Q: What does r²SCAN+U give for monoclinic iron oxyfluoride [P2<sub>1</sub>/c]?
A: The 3d-projected electron count per Fe site in the occupied bands is 5.6, the band center ε_3d − E<sub>VBM</sub> of occupied Fe states is -5.28 eV, the 2p-projected electron count per O site in the occupied bands is 5.1, the band center ε_2p − E<sub>VBM</sub> of occupied O states is -2.29 eV, the 2p-projected electron count per F site in the occupied bands is 5.7 and the band center ε_2p − E<sub>VBM</sub> of occupied F states is -4.10 eV.

Q: What does r²SCAN with HSE06 band edges give for a substitutional fluorine impurity at the sulfur site in orthorhombic Ga<sub>3</sub>Al<sub>2</sub>P<sub>3</sub>S<sub>3</sub> [Pmm2] (site 1b at 0 0.5 0.22, in the growth that favours it most)?
A: The formation energy E<sub>f</sub> of the defect with charge +1 for a Fermi level at the top of the valence band is -0.69 eV and the formation energy E<sub>f</sub> of the defect with charge -1 for a Fermi level at the top of the valence band is 3.93 eV.

Q: What does r2SCAN give for orthorhombic Sc<sub>3</sub>IrGaAl<sub>2</sub>Ge<sub>2</sub> [Amm2]?
A: The V<sub>zz</sub>(Ga) is -8.04 ×10²¹ V/m², the EFG asymmetry (Ga) is 0.52, the absolute value of the nuclear quadrupole coupling constant of gallium is 33.2 MHz, the highest Ga NQR frequency is 17.4 MHz, the V<sub>zz</sub>(Al) is -3.04 ×10²¹ V/m² and the EFG asymmetry (Al) is 0.55.

Task: estimate the r2SCAN result for monoclinic Fe<sub>2</sub>Co<sub>3</sub>Ni<sub>4</sub> [C2/m].
Answer: mean atoms-in-molecules (AIM) charge on Fe 0.36 e, mean atoms-in-molecules (AIM) charge on Co 0.01 e and mean atoms-in-molecules (AIM) charge on Ni -0.18 e

Q: What does r²SCAN+rVV10 give for rhombohedral Ba<sub>3</sub>InCmS<sub>6</sub> [R-3c]?
A: The maximum local spin magnetic moment μ<sub>spin</sub> within a sphere is 6.70 μ_B.

Q: What does r²SCAN+U+rVV10 give for monoclinic Tl<sub>2</sub>CoBr<sub>4</sub> [P2<sub>1</sub>/m]?
A: The energy offset ΔE to the next same-spin valence band is 0.02 eV.

Task: estimate the optB86b-vdW result for hexagonal Mn<sub>3</sub>CdGe<sub>2</sub> [P6/mmm].
Answer: magnetic moment per atom 1.27 Bohr magnetons per atom

Task: estimate the OFR2 result for a substitutional sulfur impurity at the oxygen site in tetragonal Y<sub>2</sub>BiO<sub>2</sub> [I4/mmm] (1 in 10).
Answer: N(E) within ~0.4 eV of E<sub>F</sub> 0.141 states/eV per atom

Task: estimate the r2SCAN result for face-centered cubic iridium (at 300 K).
Answer: cubic force at classical thermal amplitudes (% of harmonic) 15, four-phonon percentage of the total scattering rate of heat-carrying phonons 37 and percentage of κ<sub>lat</sub> carried by phonon coherences 0.00

Q: What does r2SCAN give for tetragonal Ca<sub>2</sub>Pt<sub>4</sub>InSn<sub>3</sub> [P-4m2]?
A: The absolute value of the nuclear quadrupole coupling constant of indium is 76.5 MHz and the highest In NQR frequency is 12.7 MHz.

Q: What does r²SCAN shifted to the HSE06 gap give for orthorhombic Mg<sub>2</sub>CrN<sub>3</sub> [Cmc2<sub>1</sub>]?
A: The long-wavelength limit of the optical refractive index n<sub>∞</sub> is 2.55, the optical dielectric constant is 6.52, the 589 nm refractive index is 2.82, the birefringence in the long-wavelength limit is 0.206, the birefringence Δn at 589 nm is 0.597 and the photon energy at which the direct absorption coefficient reaches 1 μm⁻¹ is 1.77 eV.

Task: estimate the r2SCAN result for triclinic Y<sub>3</sub>Al<sub>2</sub>Ge<sub>4</sub> [P-1].
Answer: reflectivity for light of wavelength 450 nm 53 %, reflectivity for light of wavelength 550 nm 56 %, reflectivity for light of wavelength 633 nm 56 % and reflectivity for light of wavelength 650 nm 56 %

Task: estimate the r2SCAN result for hexagonal Ti<sub>6</sub>MnGa<sub>2</sub> [P-62m].
Answer: resistivity × MFP, worst axis 35.6 ×10⁻¹⁶ Ω m²

Task: estimate the r²SCAN+rVV10 result for orthorhombic Ba<sub>4</sub>Sb<sub>2</sub>SiS<sub>11</sub> [Cmc2<sub>1</sub>].
Answer: formation energy -1.44 eV atom⁻¹

Q: What does r2SCAN give for orthorhombic SrZnZr<sub>2</sub>N<sub>4</sub> [Cmcm]?
A: The shear modulus is 102 GPa, the Young modulus is 253 GPa, the Poisson's ratio σ is 0.25, the density is 6.13 g/cm^3, the B is 166 GPa and the A^U is 0.33.

Q: What does r2SCAN give for Sr8MgPd2 [C2/m]?
A: The minimum strontium–palladium bond distance d<sub>min</sub> is 3.22 Å and the minimum strontium–magnesium bond distance d<sub>min</sub> is 3.63 Å.

Q: What does PBEsol+DMFT give for tetragonal TaPt<sub>2</sub>Ni [I4/mmm] (+1% uniaxial strain along [001])?
A: The largest long-lived d-shell local moment in the paramagnetic state is 0.076 μ_B, the maximum equal-time d-shell moment is 1.016 μ_B and the quasiparticle mass enhancement is 1.206.

Q: What does r²SCAN+U give for Sr3Cr2TiO9 [C2]?
A: The C11 is 354 GPa, the C12 is 107 GPa, the C13 is 103 GPa, the C22 is 345 GPa, the C23 is 102 GPa and the C33 is 354 GPa.

Q: What does vdW-DF2 give for HfCu5Al4 [P4/mmm]?
A: The formation energy is -0.16 eV atom⁻¹.

Task: estimate the r2SCAN result for orthorhombic WNiIr [Imm2].
Answer: V<sub>zz</sub>(W) 2.46 ×10²¹ V/m², V<sub>zz</sub>(Ni) 1.99 ×10²¹ V/m², EFG asymmetry (Ni) 0.15, absolute value of the nuclear quadrupole coupling constant of nickel 7.79 MHz and highest Ni NQR frequency 3.91 MHz

Q: What does r²SCAN+rVV10 give for Cmc21 Si2N2O(010) on Im-3m Ta(100) (remark: an idealized interface; this method failed its lab check)?
A: The reciprocal of the frozen-ion interface capacitance per unit area is -1.3 m²/F and the interface contribution to EOT (frozen ions) is -0.4 Å.

Task: estimate the r²SCAN+rVV10 result for a-Al-La-Zr-O (cation ratio Al:La:Zr = 61:28:11) (remark: a learned potential made the glass).
Answer: density 4.478 g/cm^3, Young modulus 108.837 GPa, average cation coordination 5.368, average distance between bonded atoms 2.102 Å and formation energy per atom -3.449 eV atom⁻¹

Q: What does r²SCAN+U+rVV10 give for monoclinic CoH<sub>2</sub>Br<sub>2</sub> [C2/m]?
A: The shortest H–H distance is 0.74 Å and the minimum cobalt–bromine bond distance d<sub>min</sub> is 2.60 Å.

Q: What does r2SCAN give for orthorhombic Fe<sub>3</sub>Pd<sub>3</sub>Pt<sub>2</sub> [Cmmm]?
A: The logarithmic derivative of the magnetic moment with respect to volume is 0.31 and the B is 199 GPa.

Q: What does r²SCAN+rVV10 give for monoclinic PdTe<sub>5</sub> [P2/m]?
A: The resistivity × MFP, worst axis is 71.4 ×10⁻¹⁶ Ω m².

Task: estimate the r2SCAN result for Ca6Al2N [I4/mmm].
Answer: Fermi-level density of states 0.69 per eV per atom

Task: estimate the r2SCAN result for monoclinic CaCuAu [C2/m].
Answer: L* 83, color coordinate a* -5, CIELAB b* (+ yellow, − blue) 7 and chroma C* 9

Q: What does r2SCAN give for Rb6TeO6 [R-3]?
A: The in-plane electron effective mass m*<sub>ab</sub> is 0.45 m_0 and the electron effective mass m<sub>e</sub>* along the c direction is 0.49 m_0.

Q: What does r²SCAN with HSE06 band edges give for a substitutional nitrogen impurity at the selenium site in rhombohedral CdGa<sub>4</sub>As<sub>4</sub>Se [R3m]?
A: The acceptor level (0/1-) above E<sub>v</sub> is 0.04 eV and the acceptor level (0/1-) below E<sub>c</sub> is 1.07 eV.

Task: estimate the r²SCAN with HSE06 band edges result for F on O's site in MgCd7O8 [P3m1] (site 1b at 1/3 2/3 0.89, in the growth that favours it most) (remark: further charges may be stable; Its formation energy is below zero at every Fermi level, so either the crystal takes up this defect in bulk, or a competing phase that would limit it isn't listed).
Answer: formation energy E<sub>f</sub> of the defect with charge +1 for a Fermi level at the top of the valence band -1.70 eV

Q: What does HSE06 give for tetragonal MgNbVO<sub>6</sub> [P4<sub>2</sub>nm]?
A: The calculated energy gap is 2.24 eV.

Task: estimate the r2SCAN result for tetragonal La<sub>5</sub>Ni<sub>2</sub>Au [I4/mcm].
Answer: shortest Ni–Ni distance 2.69 Å, minimum lanthanum–nickel bond distance d<sub>min</sub> 2.93 Å and minimum lanthanum–gold bond distance d<sub>min</sub> 3.32 Å